Calculated properties

Within HSE06, BaMnOP2Ti (Pmmm) (remark: doubtful) is found to have a unit-cell volume of 112.2 Å³ and a number of atoms in the cell of 6.
Within Stillinger-Weber (force field), CdHg2S3 (Cc) is found to have a cell volume V (24 atoms) of 600.7 Å³.
Within r²SCAN, Be2Si3Ti3 (Cmcm) is found to have a cell volume V (32 atoms) of 413.4 Å³ and a volume per atom of 12.92 Å³.
Within r²SCAN, Co3NbTi2 (Imma) is found to have a cell volume of 314.2 Å³ and a number of formula units Z of 4.
AlFeLa2S6 (Fm-3m) was studied in PBEsol, where its unit cell volume equals 756.1 Å³ and its number of atoms in the cell equals 40.
Within Stillinger-Weber (force field), zinc-blende CdTe (F-43m) is found to have a unit cell volume of 271.8 Å³, a number of atoms in the cell of 8 and a volume per atom of 33.98 Å³.
Within LDA, hedyphane (As3Ca2ClO12Pb3) is found to have a volume of the conventional unit cell (42 atoms) of 610.2 Å³.
AsGaPt5 (P4/mmm) was studied in PBEsol, where its unit cell volume equals 109.0 Å³, its number of atoms in the cell equals 7 and its volume per atom equals 15.57 Å³.
Within r²SCAN, Al5Zn (Cmmm) is found to have a cell volume of 188.8 Å³ and a number of formula units Z of 2.
Within r²SCAN, CuGa3La (I4mm) is found to have a unit cell volume of 190.6 Å³, a number of atoms in the cell of 10 and a volume per atom of 19.06 Å³.
Within OFR2, PdSbSr (P63/mmc) is found to have a unit-cell volume (6 atoms) of 159.7 Å³.
Within r²SCAN, Cs3F7Ti (P4/mbm) is found to have a cell volume V (22 atoms) of 446.4 Å³.
LuNaTe2 (R-3m) was studied in PBEsol, where its unit-cell volume (hexagonal axes) equals 356.1 Å³ and its number of formula units Z equals 3.
Within GFN1-xTB (tight binding), Si2Sn (Imm2) is found to have a unit cell volume (Z = 4) of 300.2 Å³.
BaCl4Fr2 (I4/mmm) was studied in PBEsol, where its cell volume V equals 607.2 Å³ and its number of atoms in the cell equals 14.
CdSSeZn (P3m1) was studied in MACE-MPA-0 (machine-learned potential), where its unit cell volume equals 100.1 Å³ and its number of formula units Z equals 1.